First-principles data

| Compound | Space group | Method | Molar heat capacity at constant volume at 50 K [J/(mol K)] | Molar heat capacity at constant volume at 100 K [J/(mol K)] | Molar heat capacity at constant volume at 200 K [J/(mol K)] | Molar heat capacity at constant volume at 298 K [J/(mol K)] | Molar heat capacity at constant volume at 600 K [J/(mol K)] | Molar heat capacity at constant volume at 1000 K [J/(mol K)] |
|---|---|---|---|---|---|---|---|---|
| AgLa2S4 | P21/c | r2SCAN meta-GGA | 58.8 | 110.6 | 151.2 | 163.1 | 171.5 | 173.6 |
| Ge2WF8 | P-1 | r2SCAN+U+rVV10 | 68 | 133 | 204 | 234 | 263 | 270 |
| Ca2ZnP2 | Cmc21 | r2SCAN meta-GGA | 25.5 | 68.0 | 104.0 | 114.5 | 122.0 | 124.0 |
| RhLaP | I41md | r2SCAN meta-GGA | 27.3 | 50.1 | 66.0 | 70.5 | 73.8 | 74.4 |
| Rh3CuCa2O8 | Cm | r2SCAN meta-GGA | 34 | 97 | 207 | 267 | 325 | 340 |
| VSc2Te4 | Cm | r2SCAN+rVV10 | 65.8 | 123.9 | 158.2 | 166.6 | 172.9 | 173.6 |
| MnRbO4 | Pnma | r2SCAN meta-GGA | 48.6 | 70.2 | 95.4 | 111.0 | 134.4 | 143.4 |
| double perovskite TaCrCa2O6 | - | r2SCAN+U | 21 | 74 | 152 | 192 | 232 | 243 |
| pyrochlore Y2Ge2O7 | Fd-3m | r2SCAN meta-GGA | 21 | 69 | 154 | 202 | 252 | 266 |
| Sn4RbS8 | C2/m | r2SCAN+rVV10 | 88 | 188 | 276 | 300 | 318 | 322 |
| Sr4BiAsO | I4mm | r2SCAN+rVV10 | 79.1 | 128.1 | 157.5 | 165.9 | 172.2 | 173.6 |
| Ga4In3Sr11 | Fm-3m | r2SCAN meta-GGA | 270 | 387 | 432 | 441 | 446 | 448 |
| BiSr4SbO | I4mm | r2SCAN+rVV10 | 82.6 | 131.6 | 159.6 | 167.3 | 172.9 | 173.6 |
| ordered Mg0.5Hg0.5S | Pna21 | r2SCAN meta-GGA | 15.4 | 27.4 | 40.8 | 45.4 | 48.6 | 49.4 |
| FeRb2F5 | Pnma | r2SCAN+U | 57.6 | 110.4 | 158.4 | 177.6 | 193.6 | 196.8 |
| C10H18N2O6Zn2 | P21/c | r2SCAN+rVV10 | 61 | 137 | 247 | 342 | 574 | 730 |